Simulation summary

formula & symmetry & theory & heat of formation [eV atom⁻¹] \\
\hline
K2CdN12 & C222 & r²SCAN & 0.16 \\
Na4HCl3 & Pm-3m & PBEsol & -1.39 \\